First-principles data

crystal	symmetry	method	ρ [g/cm3]	decomposition energy (negative if stable) [meV/atom]	cohesive energy [eV per atom]	density of states at the Fermi level [per eV per atom]
ZrRh$_6$Zn	P4/mmm	r²SCAN	11.10	46	5.41	0.77
Sc$_2$Ir$_2$B	Pmmm	r²SCAN	11.10	139	6.58	0.33